First-principles data

Co1 Cu1 Ge2 La2 (P-6m2, #187)
functional: r²SCAN
volume of the conventional unit cell (Z = 1): 129.1 Å³

Heusler TiPd2Sn
functional: OFR2
volume of the conventional unit cell: 260.8 Å³
number of atoms in the cell: 16

ZnO2 (Fm-3m)
functional: mBEEF
unit cell volume: 119.3 Å³
number of atoms in the cell: 12

FeCoNi2B2 (Fmm2)
functional: GGA-PBEsol
conventional cell volume (Z = 4): 204.1 Å³
volume per atom: 8.503 Å³

TiSiO4 (F-43m)
functional: GGA-PBEsol
conventional cell volume (Z = 4): 493.8 Å³

Ga2 N4 Sn1 Zn1 (Pm, #6)
functional: LAK
volume of the unit cell (8 atoms): 103.0 Å³

fluorite-type CoSi2
functional: GGA-PBEsol
volume of the unit cell: 149.9 Å³
number of atoms in the cell: 12

LiAgHgSiSe4 (Pc)
functional: PET-MAD-S 1.6 (machine-learned potential)
cell volume: 400.4 Å³
number of formula units Z: 2

Al2 Ba1 O6 Zr1 (R32, #155)
functional: GGA-PBEsol
volume of the conventional unit cell (hexagonal axes, 30 atoms): 325.0 Å³
volume per atom: 10.83 Å³

RbLuMnS3 (Cmcm)
functional: r²SCAN+rVV10
unit-cell volume: 595.0 Å³
number of formula units Z: 4

Ba5 Sn1 (P4/mmm, #123)
functional: GGA-PBEsol
unit-cell volume (Z = 1): 306.3 Å³

TlAlSe2 (I4/mcm)
functional: r²SCAN+rVV10
unit cell volume: 413.8 Å³
number of formula units Z: 4

C1 Ge1 Y2 (P6_3/mmc, #194)
functional: r²SCAN+SOC
cell volume: 167.3 Å³
number of atoms in the cell: 8

Al1 As4 In6 Sb3 (Imm2, #44)
functional: PBE+D3(BJ)
unit cell volume (28 atoms): 857.6 Å³
volume per atom: 30.63 Å³

anti-Ruddlesden-Popper Sr4P2O
functional: SevenNet-l3i5+D3(BJ) (machine-learned potential)
unit cell volume (14 atoms): 362.9 Å³

Ag5 Ga4 (Immm, #71)
functional: r²SCAN
unit cell volume: 306.4 Å³
number of formula units Z: 2

Ge5 Sn1 (I-4m2, #119)
functional: GFN1-xTB (tight binding)
volume of the unit cell (Z = 2): 306.1 Å³
volume per atom: 25.51 Å³

Ga4Al3InSb8 (R3m)
functional: DFT-LDA
unit cell volume (hexagonal axes): 1376 Å³
number of atoms in the cell: 48
volume per atom: 28.68 Å³

CaLa3V4O12 (P-42m)
functional: r²SCAN
unit cell volume (Z = 1): 233.6 Å³

Ag2 Ge3 Ti3 (Pmmn, #59)
functional: r²SCAN
volume of the unit cell: 1324 Å³
number of atoms in the cell: 80
volume per atom: 16.55 Å³

Ta8AgAu3 (P1)
functional: PET-OMat-S (machine-learned potential)
unit cell volume: 216.6 Å³
number of formula units Z: 1

K2MnF2Cl4 (I4/mmm)
functional: MACE-MPA-0 (machine-learned potential)
conventional cell volume: 451.9 Å³
number of atoms in the cell: 18

TiAlSi (Cmcm)
functional: HSE
unit cell volume (Z = 4): 177.5 Å³
volume per atom: 14.79 Å³

In1 Sc8 (I4/mmm, #139)
functional: HSE
volume of the conventional unit cell: 441.2 Å³
number of atoms in the cell: 18
volume per atom: 24.51 Å³